We ran PBEsol on VAuGa (space group P-62m) (lattice fixed to that of VIrGa) and found that its density of states within about 0.2 eV of the Fermi level is 0.991 states/eV per atom, its spin polarisation near the Fermi level is 20.58 % and its largest spin moment on one atom is 0.951 μB.
We ran r2SCAN on YRhPd2Ga4 (space group R-3m) and found that its formation energy is -0.70 eV per atom.
When CaAgZn2Al2 (space group P-3m1) is calculated with r2SCAN, the states at the Fermi level is 0.32 per eV per atom.
When Mg incorporated on the Cu sublattice in CuInSiS4 (space group I-4) (optimal growth conditions for forming the defect) is calculated with r²SCAN with HSE06 band edges, the formation energy with Fermi level at valence band top (charge +1) is -0.92 eV and the formation energy with Fermi level at valence band top (charge -1) is 4.04 eV.